DFT results

At the r²SCAN level, HfPdZn in P4/mmm shows an average Bader volume of Hf of 14.7 Å3, an average Bader volume of Pd of 19.7 Å3 and an average Bader volume of Zn of 15.2 Å3.